r²SCAN run on rhombohedral Sc4NiPt2 [R-3m] finished: stiffness matrix element C11 = 174 GPa, stiffness matrix element C12 = 88.6 GPa, stiffness matrix element C13 = 88.6 GPa, stiffness matrix element C33 = 162 GPa, stiffness matrix element C44 = 54.9 GPa, stiffness matrix element C14 = 9.5 GPa
r2SCAN+U run on triclinic MgMn5Ti(PO4)6 [P1] finished: stiffness matrix element C44 = 49.6 GPa, stiffness matrix element C55 = 33.3 GPa, stiffness matrix element C66 = 41.4 GPa, stiffness matrix element C14 = 2.0 GPa, stiffness matrix element C15 = -2.7 GPa, stiffness matrix element C16 = 12.5 GPa
r²SCAN run on tetragonal Ca2Pd3AgSb4 [P-4m2] finished: stiffness matrix element C11 = 92.0 GPa, stiffness matrix element C12 = 66.7 GPa, stiffness matrix element C13 = 72.9 GPa, stiffness matrix element C33 = 120 GPa, stiffness matrix element C44 = 15.0 GPa, stiffness matrix element C66 = 21.3 GPa
r²SCAN run on Ruddlesden-Popper K3Cu2F7 finished: stiffness matrix element C11 = 83.9 GPa, stiffness matrix element C12 = 39.7 GPa, stiffness matrix element C13 = 44.8 GPa, stiffness matrix element C33 = 108 GPa, stiffness matrix element C44 = 19.9 GPa, stiffness matrix element C66 = 26.3 GPa
r²SCAN run on orthorhombic Nb7Mo5 [Cmmm] finished: stiffness matrix element C44 = 47.8 GPa, stiffness matrix element C55 = 49.6 GPa, stiffness matrix element C66 = 45.8 GPa
r²SCAN run on monoclinic Mn3Sc3S8 [C2/m] finished: stiffness matrix element C11 = 114 GPa, stiffness matrix element C12 = 54.7 GPa, stiffness matrix element C13 = 50.6 GPa, stiffness matrix element C22 = 122 GPa, stiffness matrix element C23 = 51.1 GPa, stiffness matrix element C33 = 126 GPa
r²SCAN run on hexagonal Ti4GaSiC2 [P-6m2] finished: stiffness matrix element C11 = 324 GPa, stiffness matrix element C12 = 75.2 GPa, stiffness matrix element C13 = 85.9 GPa, stiffness matrix element C33 = 317 GPa, stiffness matrix element C44 = 131 GPa
r2SCAN+rVV10 run on tetragonal HfTaSe [P4/nmm] finished: stiffness matrix element C11 = 235 GPa, stiffness matrix element C12 = 106 GPa, stiffness matrix element C13 = 36.5 GPa, stiffness matrix element C33 = 62.2 GPa, stiffness matrix element C44 = 34.4 GPa, stiffness matrix element C66 = 126 GPa
r²SCAN run on monoclinic Y4SiPSe2 [P2/m] finished: stiffness matrix element C11 = 148 GPa, stiffness matrix element C12 = 39.8 GPa, stiffness matrix element C13 = 50.2 GPa, stiffness matrix element C22 = 148 GPa, stiffness matrix element C23 = 50.8 GPa, stiffness matrix element C33 = 131 GPa
r²SCAN run on Ba2VN3 [Cmce] finished: stiffness matrix element C44 = 24.0 GPa, stiffness matrix element C55 = 41.9 GPa, stiffness matrix element C66 = 16.6 GPa
r2SCAN+rVV10 run on monoclinic CuBr2·4H2O [P21/c] finished: stiffness matrix element C46 = -3.1 GPa
r²SCAN run on monoclinic Ni7Ga3 [C2/m] finished: stiffness matrix element C46 = 5.8 GPa
r²SCAN run on monoclinic Pt4B3 [C2/c] finished: stiffness matrix element C11 = 277 GPa, stiffness matrix element C12 = 205 GPa, stiffness matrix element C13 = 201 GPa, stiffness matrix element C22 = 393 GPa, stiffness matrix element C23 = 161 GPa, stiffness matrix element C33 = 315 GPa
r²SCAN run on K2CrO4 [Pnma] (remark: elastically unstable) finished: stiffness matrix element C44 = -0.7 GPa, stiffness matrix element C55 = 18.5 GPa, stiffness matrix element C66 = 15.7 GPa
r2SCAN+rVV10 run on monoclinic technetium trioxide fluoride (TcO3F) [P21/c] finished: stiffness matrix element C44 = 20.1 GPa, stiffness matrix element C55 = 21.4 GPa, stiffness matrix element C66 = 21.6 GPa, stiffness matrix element C15 = 0.6 GPa, stiffness matrix element C25 = -2.4 GPa, stiffness matrix element C35 = -11.1 GPa
r2SCAN+rVV10 run on triclinic C17H9Cl2NO3Pb [P-1] finished: stiffness matrix element C11 = 15.5 GPa, stiffness matrix element C12 = 10.6 GPa, stiffness matrix element C13 = 8.8 GPa, stiffness matrix element C22 = 23.0 GPa, stiffness matrix element C23 = 20.8 GPa, stiffness matrix element C33 = 31.5 GPa